First-principles data

Q: What does PBE give for NbWC₂ (Pmm2, No. 25)?
A: The unit-cell volume (4 atoms) is 44.23 Å³.

Task: estimate the LAK result for antifluorite Mg₂Sn (Fm-3m, No. 225).
Answer: cell volume (12 atoms) 318.5 Å³ and volume per atom 26.54 Å³

Q: What does PW91 give for Ag₂S (Pn-3m, No. 224)?
A: The cell volume (Z = 2) is 160.6 Å³ and the volume per atom is 26.77 Å³.

Task: estimate the r2SCAN result for Mn₂CoGe₂ (Pnma, No. 62).
Answer: unit cell volume 285.2 Å³, number of formula units Z 4 and volume per atom 14.26 Å³

Task: estimate the r2SCAN result for Cu₂CdSnSe₄ (C2, No. 5).
Answer: unit cell volume 393.4 Å³ and number of formula units Z 2

Q: What does HISS+SOC give for Hg₄S₃Se (Pmn2₁, No. 31)?
A: The conventional cell volume is 415.1 Å³ and the number of formula units Z is 2.

Task: estimate the r2SCAN result for Rb4YAc3O8 (R-3m).
Answer: cell volume (hexagonal axes) 973.9 Å³ and number of atoms in the cell 48

Task: estimate the MS-PBEl result for TiIrRhAl6 (P4mm).
Answer: conventional cell volume (Z = 1) 159.3 Å³ and volume per atom 17.70 Å³

Task: estimate the r²SCAN+U result for Cs2FeO(PO4) (Ama2).
Answer: conventional cell volume 735.5 Å³ and number of atoms in the cell 36

Task: estimate the SevenNet-l3i5 (machine-learned potential) result for Sr₂NbSnO₆ (C2/m, No. 12).
Answer: unit-cell volume (20 atoms) 277.1 Å³

Q: What does PBE+D3(BJ) give for W₄S₇Te (Cm, No. 8)?
A: The unit cell volume is 443.0 Å³, the number of formula units Z is 2 and the volume per atom is 18.46 Å³.

Q: What does r2SCAN give for Sc₄Li₂AlGa₃ (Amm2, No. 38)?
A: The unit-cell volume is 389.5 Å³, the number of formula units Z is 2 and the volume per atom is 19.47 Å³.

Task: estimate the LDA result for LuNiSiN (P4/nmm, No. 129).
Answer: conventional cell volume (Z = 2) 99.74 Å³

Q: What does vdW-DF-cx give for Tl2SeO4 (Pnma)?
A: The unit-cell volume is 517.7 Å³, the number of formula units Z is 4 and the volume per atom is 18.49 Å³.

Task: estimate the WC result for In₂GaSb₃ (Imm2, No. 44).
Answer: cell volume V (Z = 2) 388.5 Å³

Q: What does r2SCAN give for Cs₂Na₂Mg₄Sb₃As (I4mm, No. 107)?
A: The unit cell volume is 799.8 Å³, the number of formula units Z is 2 and the volume per atom is 33.32 Å³.

Q: What does r2SCAN give for CsMo4N5 (P4/mmm)?
A: The volume of the unit cell is 150.0 Å³, the number of formula units Z is 1 and the volume per atom is 15.00 Å³.

Q: What does PBE give for LaUO₄ (I4₁/a, No. 88)?
A: The unit cell volume is 335.3 Å³ and the number of formula units Z is 4.

Q: What does PET-OMat-S (machine-learned potential) give for Hf₃Ni₂Zn (P4/mmm, No. 123)?
A: The unit cell volume is 99.70 Å³ and the number of formula units Z is 1.

Task: estimate the PBEsol result for ScInGeSiO₇ (P1, No. 1).
Answer: volume of the unit cell (11 atoms) 134.7 Å³

Task: estimate the PBEsol result for NaTlGeF₆ (F-43m, No. 216).
Answer: unit cell volume (36 atoms) 567.1 Å³

Q: What does MACE-MPA-0+D3(BJ) (machine-learned potential) give for Bi₄Se₃ (R-3m, No. 166)?
A: The unit cell volume (hexagonal axes) is 1269 Å³, the number of atoms in the cell is 42 and the volume per atom is 30.21 Å³.

Q: What does r2SCAN give for Mg₆AuSn (P4/mmm, No. 123)?
A: The cell volume V (Z = 1) is 163.8 Å³.

Task: estimate the r2SCAN result for Fe14CoGa (Cmmm).
Answer: cell volume V (Z = 2) 377.0 Å³

Q: What does r2SCAN give for Zn₂InNO₂ (Cmc2₁, No. 36)?
A: The volume of the conventional unit cell (24 atoms) is 313.0 Å³.

Q: What does r2SCAN give for BaCuS₃ (P2₁/c, No. 14)?
A: The unit cell volume (Z = 4) is 492.6 Å³ and the volume per atom is 24.63 Å³.

Q: What does r²SCAN+rVV10 give for Ra₂MgCl₆ (P2₁/c, No. 14)?
A: The volume of the conventional unit cell (18 atoms) is 482.0 Å³.

Q: What does r2SCAN give for CeBeB₅ (I4/mmm, No. 139)?
A: The volume of the conventional unit cell (28 atoms) is 302.7 Å³.

Q: What does PBEsol give for B2 TiTc?
A: The cell volume V is 28.83 Å³ and the number of atoms in the cell is 2.

Task: estimate the r2SCAN result for Ti₂HfSb (P4/mmm, No. 123).
Answer: volume of the unit cell 76.70 Å³ and number of atoms in the cell 4

Q: What does PBEsol give for quartz (SiO₂) (P3₂21, No. 154)?
A: The unit-cell volume (9 atoms) is 115.3 Å³.

Task: estimate the r2SCAN result for Rb₂AgPu₃O₁₂ (R-3m, No. 166).
Answer: cell volume (hexagonal axes) 936.9 Å³, number of formula units Z 3 and volume per atom 17.35 Å³